Computed values

* Cd$_3$Zn$_2$TeSe$_4$ in Imm2, electrons as charge carriers: r2SCAN + SOC Seebeck coefficient at 600 K (doping 1e+18 per cm³) -299 μV/K, Seebeck coefficient at 600 K (doping 1e+19 per cm³) -129 μV/K
* Li(NH$_3$)B$_3$H$_8$ in Cc, p-type transport: r2SCAN + SOC (remark: The holes are so heavy that they may hop rather than move in bands, which the calculation assumes) Seebeck coefficient at 600 K (doping 1e+18 per cm³) 797 μV/K, Seebeck coefficient at 600 K (doping 1e+19 per cm³) 598 μV/K, Seebeck coefficient at 600 K (doping 1e+20 per cm³) 400 μV/K, Seebeck coefficient at 600 K (doping 1e+21 per cm³) 198 μV/K
* Ag2AuPS4 in Fmm2, electrons: HSE06 + SOC Seebeck coefficient at 600 K (doping 1e+18 per cm³) -448 μV/K, Seebeck coefficient at 600 K (doping 1e+19 per cm³) -258 μV/K, Seebeck coefficient at 600 K (doping 1e+20 per cm³) -131 μV/K, Seebeck coefficient at 600 K (doping 1e+21 per cm³) -71 μV/K
* Bi2ZnO4 in C2/m, holes: HSE06 + SOC Seebeck coefficient at 600 K (doping 1e+18 per cm³) 644 μV/K, Seebeck coefficient at 600 K (doping 1e+19 per cm³) 446 μV/K, Seebeck coefficient at 600 K (doping 1e+20 per cm³) 255 μV/K, Seebeck coefficient at 600 K (doping 1e+21 per cm³) 110 μV/K
* strontium calcium tin oxide (Sr$_3$CaSn$_4$O$_{12}$) in Pm, p-type transport: r2SCAN + SOC Seebeck coefficient at 600 K (doping 1e+18 per cm³) 770 μV/K, Seebeck coefficient at 600 K (doping 1e+19 per cm³) 572 μV/K, Seebeck coefficient at 600 K (doping 1e+20 per cm³) 375 μV/K, Seebeck coefficient at 600 K (doping 1e+21 per cm³) 185 μV/K
* Ba2CaMgAl2F14 in C2/c, holes: r2SCAN + SOC (remark: The holes are so heavy that they may hop rather than move in bands, which the calculation assumes) Seebeck coefficient at 600 K (doping 1e+18 per cm³) 814 μV/K, Seebeck coefficient at 600 K (doping 1e+19 per cm³) 615 μV/K, Seebeck coefficient at 600 K (doping 1e+20 per cm³) 417 μV/K, Seebeck coefficient at 600 K (doping 1e+21 per cm³) 217 μV/K
* CaAl$_2$As$_2$O$_7$ in R32, electrons as charge carriers: r2SCAN + SOC Seebeck coefficient at 600 K (doping 1e+18 per cm³) -706 μV/K, Seebeck coefficient at 600 K (doping 1e+19 per cm³) -507 μV/K, Seebeck coefficient at 600 K (doping 1e+20 per cm³) -309 μV/K, Seebeck coefficient at 600 K (doping 1e+21 per cm³) -114 μV/K
* calcium bismuth arsenide (Ca$_3$BiAs) in Pmmn, p-type transport: r2SCAN + SOC (remark: The undoped crystal's own electrons and holes change the coefficient by 10 μV/K or more up to 10¹⁹ per cm³ at 900 K, and the second set's often at heavier doping and lower temperature too. Those values, of which some even have their sign reversed, hang on the gap, and on giving electrons and holes the same relaxation time. r2SCAN usually makes a gap too narrow. HSE06 gives these bands a gap of 0.90 eV) Seebeck coefficient at 600 K (doping 1e+18 per cm³) 569 μV/K, Seebeck coefficient at 600 K (doping 1e+19 per cm³) 381 μV/K, Seebeck coefficient at 600 K (doping 1e+20 per cm³) 190 μV/K, Seebeck coefficient at 600 K (doping 1e+21 per cm³) 73 μV/K
* TaRuSb in F-43m, holes: r2SCAN + SOC (remark: The undoped crystal's own electrons and holes change the coefficient by 10 μV/K or more up to 10¹⁹ per cm³ at 900 K, and the second set's often at heavier doping and lower temperature too. Those values hang on the gap, and on giving electrons and holes the same relaxation time. HSE06 gives these bands a gap of 1.27 eV) Seebeck coefficient at 600 K (doping 1e+18 per cm³) 694 μV/K, Seebeck coefficient at 600 K (doping 1e+19 per cm³) 501 μV/K, Seebeck coefficient at 600 K (doping 1e+20 per cm³) 308 μV/K, Seebeck coefficient at 600 K (doping 1e+21 per cm³) 144 μV/K
* SiAs$_2$Te$_4$ in R-3m, p-type transport: HSE06 + SOC Seebeck coefficient at 600 K (doping 1e+20 per cm³) 159 μV/K, Seebeck coefficient at 600 K (doping 1e+21 per cm³) 65 μV/K
* magnesium tin telluride (MgSnTe$_2$) in R-3m, electrons as charge carriers: HSE06 + SOC Seebeck coefficient at 600 K (doping 1e+18 per cm³) -104 μV/K, Seebeck coefficient at 600 K (doping 1e+19 per cm³) -133 μV/K, Seebeck coefficient at 600 K (doping 1e+20 per cm³) -166 μV/K, Seebeck coefficient at 600 K (doping 1e+21 per cm³) -62 μV/K
* erniggliite (Tl$_2$SnAs$_2$S$_6$), electrons as charge carriers: HSE06 + SOC Seebeck coefficient at 600 K (doping 1e+18 per cm³) -456 μV/K, Seebeck coefficient at 600 K (doping 1e+19 per cm³) -263 μV/K, Seebeck coefficient at 600 K (doping 1e+20 per cm³) -106 μV/K
* yttrium magnesium scandium sulfide (YMgScS$_4$) in Imma, p-type transport: r2SCAN + SOC Seebeck coefficient at 600 K (doping 1e+18 per cm³) 695 μV/K, Seebeck coefficient at 600 K (doping 1e+19 per cm³) 497 μV/K, Seebeck coefficient at 600 K (doping 1e+20 per cm³) 305 μV/K, Seebeck coefficient at 600 K (doping 1e+21 per cm³) 140 μV/K
* Ca$_4$P$_2$Se in Fd-3m, electrons as charge carriers: r2SCAN + SOC Seebeck coefficient at 600 K (doping 1e+18 per cm³) -500 μV/K, Seebeck coefficient at 600 K (doping 1e+19 per cm³) -305 μV/K, Seebeck coefficient at 600 K (doping 1e+20 per cm³) -132 μV/K, Seebeck coefficient at 600 K (doping 1e+21 per cm³) -35 μV/K
* α-TiNI in Pmmn, holes: HSE06 + SOC Seebeck coefficient at 600 K (doping 1e+18 per cm³) 380 μV/K, Seebeck coefficient at 600 K (doping 1e+19 per cm³) 298 μV/K, Seebeck coefficient at 600 K (doping 1e+20 per cm³) 149 μV/K, Seebeck coefficient at 600 K (doping 1e+21 per cm³) 97 μV/K
* Sb2Se3 in P21/m, electrons: HSE06 + SOC Seebeck coefficient at 600 K (doping 1e+18 per cm³) -349 μV/K, Seebeck coefficient at 600 K (doping 1e+19 per cm³) -220 μV/K, Seebeck coefficient at 600 K (doping 1e+20 per cm³) -125 μV/K, Seebeck coefficient at 600 K (doping 1e+21 per cm³) -64 μV/K
* RbBa$_4$Sb$_3$O in I4/mcm, electrons as charge carriers: r2SCAN + SOC (remark: The undoped crystal's own electrons and holes change the coefficient by 10 μV/K or more up to 10¹⁸ per cm³ at 900 K, and the second set's often at heavier doping and lower temperature too. Those values hang on the gap, and on giving electrons and holes the same relaxation time. r2SCAN usually makes a gap too narrow. HSE06 gives these bands a gap of 1.51 eV) Seebeck coefficient at 600 K (doping 1e+18 per cm³) -742 μV/K, Seebeck coefficient at 600 K (doping 1e+19 per cm³) -544 μV/K, Seebeck coefficient at 600 K (doping 1e+20 per cm³) -345 μV/K, Seebeck coefficient at 600 K (doping 1e+21 per cm³) -137 μV/K
* barium metatantalate in Pbam, electrons as charge carriers: HSE06 + SOC Seebeck coefficient at 600 K (doping 1e+18 per cm³) -673 μV/K, Seebeck coefficient at 600 K (doping 1e+19 per cm³) -475 μV/K, Seebeck coefficient at 600 K (doping 1e+20 per cm³) -279 μV/K, Seebeck coefficient at 600 K (doping 1e+21 per cm³) -112 μV/K
* Ag2S2O7 in P-1, holes: r2SCAN + SOC (remark: The holes are so heavy that they may hop rather than move in bands, which the calculation assumes) Seebeck coefficient at 600 K (doping 1e+18 per cm³) 807 μV/K, Seebeck coefficient at 600 K (doping 1e+19 per cm³) 608 μV/K, Seebeck coefficient at 600 K (doping 1e+20 per cm³) 410 μV/K, Seebeck coefficient at 600 K (doping 1e+21 per cm³) 212 μV/K
* IrSi3P3 in P21, holes: r2SCAN + SOC Seebeck coefficient at 600 K (doping 1e+18 per cm³) 700 μV/K, Seebeck coefficient at 600 K (doping 1e+19 per cm³) 502 μV/K, Seebeck coefficient at 600 K (doping 1e+20 per cm³) 306 μV/K, Seebeck coefficient at 600 K (doping 1e+21 per cm³) 118 μV/K
* stannite-type Cu$_2$CdSnTe$_4$, p-type transport: HSE06 + SOC Seebeck coefficient at 600 K (doping 1e+18 per cm³) 461 μV/K, Seebeck coefficient at 600 K (doping 1e+19 per cm³) 330 μV/K, Seebeck coefficient at 600 K (doping 1e+20 per cm³) 156 μV/K, Seebeck coefficient at 600 K (doping 1e+21 per cm³) 56 μV/K
* yttrium scandium indium selenide (Y$_2$ScIn$_3$Se$_6$) in C2/m, p-type transport: r2SCAN + SOC (remark: The undoped crystal's own electrons and holes change the coefficient by 10 μV/K or more up to 10¹⁸ per cm³ at 900 K, and the second set's often at heavier doping and lower temperature too. Those values hang on the gap, and on giving electrons and holes the same relaxation time. r2SCAN usually makes a gap too narrow. HSE06 gives these bands a gap of 0.95 eV) Seebeck coefficient at 600 K (doping 1e+18 per cm³) 404 μV/K, Seebeck coefficient at 600 K (doping 1e+19 per cm³) 219 μV/K, Seebeck coefficient at 600 K (doping 1e+20 per cm³) 76 μV/K
* ZnCl2 in I-42d, holes: r2SCAN + SOC Seebeck coefficient at 600 K (doping 1e+18 per cm³) 778 μV/K, Seebeck coefficient at 600 K (doping 1e+19 per cm³) 579 μV/K, Seebeck coefficient at 600 K (doping 1e+20 per cm³) 383 μV/K, Seebeck coefficient at 600 K (doping 1e+21 per cm³) 199 μV/K
* orthorhombic potassium niobate, p-type transport: r2SCAN + SOC Seebeck coefficient at 600 K (doping 1e+18 per cm³) 791 μV/K, Seebeck coefficient at 600 K (doping 1e+19 per cm³) 592 μV/K, Seebeck coefficient at 600 K (doping 1e+20 per cm³) 394 μV/K, Seebeck coefficient at 600 K (doping 1e+21 per cm³) 200 μV/K